formula & symmetry & functional & result \\
\hline
tetragonal Pt$_{3}$FeY$_{2}$Si$_{4}$ & P$\bar{4}$m2, no. 115 & DFT (r2SCAN) & volume of the unit cell (Z = 1) 165.2 Å³ \\
orthorhombic Ni$_{6}$Pd$_{5}$Pt & Pmm2, no. 25 & DFT (PBEsol) & volume of the unit cell 152.5 Å³; number of atoms in the cell 12; volume per atom 12.71 Å³ \\
rhombohedral AuBa$_{2}$O$_{2}$Cl & R$\bar{3}$m, no. 166 & DFT (PBEsol) & volume of the conventional unit cell (hexagonal axes, Z = 3) 453.0 Å³ \\
rhombohedral ZnLaPS & R$\bar{3}$m, no. 166 & DFT (PBEsol) & unit cell volume (hexagonal axes) 534.8 Å³; number of formula units Z 6 \\
trigonal AlGaInN$_{3}$ & P3m1, no. 156 & DFT (PBEsol) & unit cell volume (Z = 1) 74.26 Å³; volume per atom 12.38 Å³ \\
monoclinic Ti$_{6}$SiC$_{2}$N$_{2}$ & C2/m, no. 12 & PET-MAD-S 1.6 (machine-learned potential) & cell volume V (Z = 2) 259.2 Å³ \\
CoPt5 & P4/mmm & EAM (force field) & conventional cell volume 85.95 Å³; number of formula units Z 1 \\
tetragonal InPS$_{4}$ & I$\bar{4}$, no. 82 & PET-OMat-S (machine-learned potential) & unit cell volume 315.5 Å³; number of formula units Z 2 \\
triclinic Zr$_{2}$Br$_{3}$ClI$_{4}$ & P1, no. 1 & PET-OMat-S+D3(BJ) (machine-learned potential) & unit cell volume 356.4 Å³; number of atoms in the cell 10 \\
Li4Ag & I4/m & SevenNet-l3i5 (machine-learned potential) & cell volume 173.0 Å³; number of atoms in the cell 10 \\
monoclinic GaInSe$_{2}$Cl$_{2}$ & P2$_{1}$, no. 4 & hybrid DFT (HSE06) & volume of the unit cell 372.8 Å³; number of atoms in the cell 12 \\
triclinic MoAl$_{2}$Se$_{4}$ & P$\bar{1}$, no. 2 & r2SCAN+rVV10 & cell volume (42 atoms) 977.3 Å³; volume per atom 23.27 Å³ \\